{"compound": "SnMnSr", "space_group": "No. 129", "method": "r²SCAN", "heat capacity Cv at 50 K [J/(mol K)]": 33.0, "heat capacity Cv at 100 K [J/(mol K)]": 58.2, "heat capacity Cv at 200 K [J/(mol K)]": 69.9, "heat capacity Cv at 298 K [J/(mol K)]": 72.6, "heat capacity Cv at 600 K [J/(mol K)]": 74.4, "heat capacity Cv at 1000 K [J/(mol K)]": 74.7}
{"compound": "Sn3GaIr4La2", "space_group": "No. 115", "method": "r²SCAN", "energy above the convex hull [meV/atom]": 32, "cohesive energy Ec [eV atom⁻¹]": 5.59, "D(EF) [per eV per atom]": 0.64, "γ_bare [mJ/(mol K²)]": 15.2, "ρ_calc [g/cm3]": 11.51, "formation energy per atom including spin-orbit coupling [eV atom⁻¹]": -0.677}
{"compound": "CoPt2O6", "space_group": "P-31m", "method": "r2SCAN+U", "heat capacity Cv at 50 K [J/(mol K)]": 21.6, "heat capacity Cv at 100 K [J/(mol K)]": 61.2, "heat capacity Cv at 200 K [J/(mol K)]": 126.0, "heat capacity Cv at 298 K [J/(mol K)]": 165.6, "heat capacity Cv at 600 K [J/(mol K)]": 206.1, "heat capacity Cv at 1000 K [J/(mol K)]": 217.8}
{"compound": "ordered Sn0.75Ge0.25O2", "space_group": "No. 71", "method": "r²SCAN", "equilibrium volume at room temperature [Å³ per atom]": 11.48, "mass density at room temperature [g/cm3]": 6.71, "B_static [GPa]": 208, "bulk modulus (0 K) [GPa]": 202, "bulk modulus (300 K) [GPa]": 200, "constant-pressure heat capacity at room temperature [J/(mol K)]": 54.9}